Simulation summary

HSE predicts that C₁₁H₁₃NO in P2₁ has a computed lowest direct bandgap of 4.78 eV and a computed SOC-corrected band gap of 4.70 eV.
r2SCAN+rVV10 predicts that RbNaHgCl₄ in P2₁/m has an occupation n_4p per Rb atom of 6.0, an occupied Rb 4p band centre relative to the VBM of -8.66 eV, an occupation n_5d per Hg atom of 9.9, an occupied Hg 5d band centre relative to the VBM of -5.22 eV, an occupation n_3p per Cl atom of 5.7 and an occupied Cl 3p band centre relative to the VBM of -1.19 eV.
optPBE-vdW gives Mn2Co3Ni5 in P4/mmm (on the lattice of Mn2Pt3Ni5) a density of electronic states g(E) within roughly 0.2 eV on either side of the Fermi level of 1.267 states/eV per atom, a spin polarisation of the electronic states near the Fermi level of -71.59 % and a largest atomic spin magnetic moment of 3.520 Bohr magnetons.
r2SCAN + spin-orbit coupling gives conduction electrons in orthorhombic Li₄SnS₄ a maximum PF/τ at 300 K of 18 ×10¹⁰ W/(m K² s), a maximum PF/τ at 600 K of 27 ×10¹⁰ W/(m K² s) and a maximum PF/τ at 900 K of 32 ×10¹⁰ W/(m K² s).
r²SCAN predicts that Sr₂CaAu₆ in P6/mmm has an average Bader volume per Sr atom of 18.4 Å3, an average Bader volume per Ca atom of 14.6 Å3 and an average Bader volume per Au atom of 28.2 Å3.
HSE06 + spin-orbit coupling gives valence-band holes in Li₈Pb₃ in R-3m a S at carrier concentration 1e+18 cm⁻³ and T = 600 K of 3 μV/K, a S at carrier concentration 1e+19 cm⁻³ and T = 600 K of 3 μV/K and a S at carrier concentration 1e+20 cm⁻³ and T = 600 K of 3 μV/K.
r2SCAN + spin-orbit coupling predicts that holes in half-Heusler NbIrGe in F-43m (remark: The undoped crystal's own electrons and holes change the coefficient by 10 μV/K or more up to 10¹⁹ per cm³ at 900 K, and the second set's often at heavier doping and lower temperature too. Those values hang on the gap, and on giving electrons and holes the same relaxation time. HSE06 gives these bands a gap of 1.27 eV) has a maximum PF/τ at 300 K of 34 ×10¹⁰ W/(m K² s), a maximum PF/τ at 600 K of 99 ×10¹⁰ W/(m K² s) and a maximum PF/τ at 900 K of 160 ×10¹⁰ W/(m K² s).
r2SCAN+rVV10 predicts that CsLiYI₅ in C2/c has a distance to the convex hull of 45 meV per atom, a cohesive energy of 3.33 eV atom⁻¹, a D_calc of 4.09 g cm⁻³ and a formation energy per atom including spin-orbit coupling of -1.560 eV atom⁻¹.
r²SCAN gives CaZnIn₃ in I4mm a volume-specific absorption cross-section σ_abs/V of a small sphere in H₂O (400–700 nm) of 9.2 μm²/μm³ and a volume-specific absorption cross-section σ_abs/V of a small sphere in H₂O (700–1350 nm) of 4.1 μm²/μm³.
AK13 predicts that KLiNb₂Se₆ in R3 has a computed minimum direct energy gap of 1.138 eV.
r²SCAN predicts that SrRh2GeAs in I4mm has an electric field gradient (EFG) Vzz at germanium nuclei of 8.03 ×10²¹ V/m², an electric field gradient asymmetry η at the germanium nucleus of 0.00, a size of the Ge NMR quadrupolar coupling CQ of 38.0 MHz, a maximum germanium nuclear quadrupole resonance (NQR) frequency of 6.34 MHz, an electric field gradient (EFG) Vzz at arsenic nuclei of 5.41 ×10²¹ V/m² and an electric field gradient asymmetry η at the arsenic nucleus of 0.00.
r²SCAN gives Ti₂VGaC in P4/mmm an ε′(633 nm) of 8.8 and an imaginary permittivity ε″ at 633 nm of 18.
r2SCAN+U+rVV10 gives LiTlFe₂Cl₈ in C2/m a volume of 27 Å³ per atom.
r²SCAN predicts that Y3AgAl3 in C2/m has a NN Ag–Al separation of 2.60 Å, a minimum Al–Al interatomic distance of 2.61 Å and a NN Y–Al separation of 3.09 Å.
r2SCAN+rVV10 gives Ba₃Si₂As₄ in C2/c a ΔEf of -1.0 eV atom⁻¹.
r²SCAN predicts that NiPdPtCu in P4mm has a volume-specific absorption cross-section σ_abs/V of a small sphere in H₂O (400–700 nm) of 16 μm²/μm³ and a volume-specific absorption cross-section σ_abs/V of a small sphere in H₂O (700–1350 nm) of 3.3 μm²/μm³.
r²SCAN gives cobalt dissolved at low concentration in Mo₃Al₂C in P4₁32 (remark: it replaces Al; with a chemical potential of -0.44 eV for the replaced atom) a solution energy relative to the elemental solute of -0.56 eV.
r²SCAN gives Ba₆Mg₅Ag in Cmmm a maximum ρλ over the transport axes of 24.1 ×10⁻¹⁶ Ω m².
r2SCAN+rVV10 gives Mg₂CdZnO₄ in Amm2 a hole conductivity effective mass (directional harmonic mean) of 1.012 m0.
PBEsol + spin-orbit coupling predicts that Ba₂BiSb₂ in Immm has a relative increase in electrical resistivity with temperature at 300 K of 0.34 % per K, a 77 K resistivity of 24 μΩ-cm, a lowest 8 nm nanowire resistivity among the three axes at 300 K of 53 μΩ-cm, a current-weighted electron mean free path at 300 K of 3.3 nm, a Drude lifetime τD at T = 300 K of 4.3 fs and an electronic thermal conductivity LσT at 300 K (Wiedemann–Franz) of 7.1 W/m·K.
PET-MAD-S 1.6+D3(BJ) (machine-learned potential) gives Ca2SiTe4 in I-42m a frequency of the lowest Γ-point optical mode (negative values denote imaginary frequencies) of 15.44 cm-1.
r2SCAN+rVV10 predicts that MgSiN₂ (010) with a Ti₃Se₄ (10-10) overlayer (remark: this method failed a lab check: work of separation) has a work of interfacial separation of 1.43 J m-2.
r²SCAN gives PaO2 in Fm-3m (remark: metallic, and in good metals electrons carry most of the heat) an electronic thermal conductivity LσT at 300 K (Wiedemann–Franz) of 20 W/m·K, a B/G of 1.99, a longitudinal elastic wave velocity (vl) of 5.81 km s⁻¹, a transverse wave speed cT of 3.19 km s⁻¹, a Debye sound velocity vD of 3.56 km s⁻¹, a Debye temp. of 446 K and a κph,min of 1.2 W/m·K.
r2SCAN with HSE06 band edges predicts that Nb(Li) in Li₃NbO₄ in P2/c (site 2e at 0 0.09 0.25) (remark: further charges may be stable) has an unpaired electron count at charge -2 of 2.